At the r2SCAN meta-GGA level, Mg13In3 (Amm2) shows a d_NN(Mg–In) of 3.11 Å and a NN Mg–Mg separation of 3.14 Å.
According to r2SCAN meta-GGA, ZrFe6Ge6 (Immm) has a d_NN(Fe–Ge) of 2.48 Å, a NN Ge–Ge separation of 2.56 Å and a d_NN(Zr–Ge) of 2.77 Å.
According to r2SCAN+rVV10, Pa2Br8Cl (C2/m) has a d_NN(Pa–Br) of 2.66 Å and a d_NN(Pa–Cl) of 2.78 Å.
According to r2SCAN meta-GGA, Zr3CSe3 (P21/m) has a d_NN(Zr–C) of 2.30 Å and a d_NN(Zr–Se) of 2.64 Å.
According to r2SCAN meta-GGA, Ca5Au6Zn (Immm) has a d_NN(Au–Zn) of 2.76 Å and a d_NN(Ca–Au) of 2.98 Å.
At the r2SCAN+rVV10 level, Ba2HfS4 (Pnma) shows a d_NN(Hf–S) of 2.34 Å and a d_NN(Ba–S) of 3.08 Å.
According to r2SCAN+rVV10, Rb2BaThSe4 (P2/m) has a d_NN(Th–Se) of 2.88 Å, a d_NN(Ba–Se) of 3.22 Å and a d_NN(Rb–Se) of 3.38 Å.
At the r2SCAN meta-GGA level, Cu2GaTeS2 (Cc) shows a d_NN(Cu–S) of 2.28 Å, a d_NN(Ga–S) of 2.28 Å and a d_NN(Cu–Te) of 2.57 Å.
At the r2SCAN meta-GGA level, Sc4CSe3 (I4/mmm) shows a d_NN(Sc–C) of 2.18 Å and a d_NN(Sc–Se) of 2.64 Å.
According to r2SCAN meta-GGA, LuHPo (P-6m2) has a d_NN(Lu–H) of 2.30 Å and a d_NN(Lu–Po) of 3.14 Å.
At the r2SCAN meta-GGA level, Ca2InSn5 (Pbam) shows a d_NN(In–Sn) of 3.30 Å and a d_NN(Ca–Sn) of 3.33 Å.
According to r2SCAN meta-GGA, Cr3FeRh4 (I4/mmm) has a d_NN(Cr–Rh) of 2.63 Å and a d_NN(Fe–Rh) of 2.63 Å.
At the r2SCAN meta-GGA level, MgRh5Ga4 (P4/mmm) shows a d_NN(Rh–Ga) of 2.53 Å and a d_NN(Mg–Rh) of 2.70 Å.
At the r2SCAN+rVV10 level, C8H12ClN3O3S (P21) shows a d_NN(H–O) of 0.98 Å, a d_NN(H–N) of 1.02 Å, a d_NN(C–H) of 1.08 Å, a d_NN(C–O) of 1.23 Å, a d_NN(C–N) of 1.31 Å and a d_NN(C–S) of 1.80 Å.
According to r2SCAN meta-GGA, Ba4Sb6O19 (I23) has a d_NN(Sb–O) of 1.97 Å and a d_NN(Ba–O) of 2.51 Å.
According to r2SCAN+rVV10, PbHgPuBr6 (P312) has a d_NN(Pu–Br) of 2.87 Å, a d_NN(Pb–Br) of 3.01 Å and a d_NN(Hg–Br) of 3.08 Å.
According to r2SCAN+U, MnTaNbO6 (P42nm) has a d_NN(Nb–O) of 1.98 Å, a d_NN(Ta–O) of 1.98 Å and a d_NN(Mn–O) of 2.13 Å.
At the r2SCAN meta-GGA level, Sc4Ag (C2/m) shows a d_NN(Sc–Ag) of 2.89 Å.
At the r2SCAN meta-GGA level, Pd8Bi2Sb (Immm) shows a d_NN(Pd–Sb) of 2.79 Å, a NN Pd–Pd separation of 2.81 Å and a d_NN(Pd–Bi) of 2.82 Å.
At the r2SCAN+rVV10 level, C9H10O3 (P21) shows a d_NN(H–O) of 1.00 Å, a d_NN(C–H) of 1.08 Å and a d_NN(C–O) of 1.23 Å.
According to r2SCAN+rVV10, Rb2TcCl6 (Fm-3m) has a d_NN(Tc–Cl) of 2.36 Å and a d_NN(Rb–Cl) of 3.49 Å.
At the r2SCAN meta-GGA level, Ac2MgH8 (Imm2) shows a d_NN(Mg–H) of 2.00 Å, a NN H–H separation of 2.39 Å and a d_NN(Ac–H) of 2.43 Å.
At the r2SCAN meta-GGA level, SrPtAu2In (Imm2) shows a d_NN(Pt–Au) of 2.65 Å, a d_NN(Pt–In) of 2.75 Å and a d_NN(Sr–Pt) of 3.24 Å.
At the r2SCAN meta-GGA level, Na2InAlF6 (R3) shows a d_NN(Al–F) of 1.79 Å, a d_NN(Na–F) of 2.26 Å and a d_NN(In–F) of 2.45 Å.
At the r2SCAN+rVV10 level, Eu3Al2As4 (C2/c) shows a d_NN(Al–As) of 2.45 Å and a d_NN(Eu–As) of 2.98 Å.
At the r2SCAN meta-GGA level, calcium hexaborate (P21/c) shows a d_NN(B–O) of 1.35 Å and a d_NN(Ca–O) of 2.30 Å.
At the r2SCAN meta-GGA level, Cu3AgAl2 (C2/c) shows a NN Cu–Cu separation of 2.53 Å and a d_NN(Ag–Al) of 2.62 Å.
At the r2SCAN meta-GGA level, LiGaSnO4 (Imma) shows a d_NN(Li–O) of 1.97 Å, a d_NN(Ga–O) of 2.00 Å and a d_NN(Sn–O) of 2.06 Å.
At the r2SCAN meta-GGA level, Sr3Zn8In3 (Immm) shows a NN Zn–Zn separation of 2.62 Å, a d_NN(Zn–In) of 2.73 Å and a d_NN(Sr–Zn) of 3.21 Å.
According to r2SCAN meta-GGA, Pd19Ge12 (C2) has a d_NN(Pd–Ge) of 2.42 Å.
At the r2SCAN meta-GGA level, Nb5Pt4Cu (P4/mmm) shows a d_NN(Nb–Cu) of 2.75 Å, a NN Nb–Nb separation of 2.80 Å and a NN Pt–Pt separation of 2.80 Å.
At the r2SCAN meta-GGA level, BaSrMg2Sn2 (P-3m1) shows a d_NN(Mg–Sn) of 2.90 Å, a d_NN(Sr–Mg) of 3.44 Å and a d_NN(Ba–Sn) of 3.75 Å.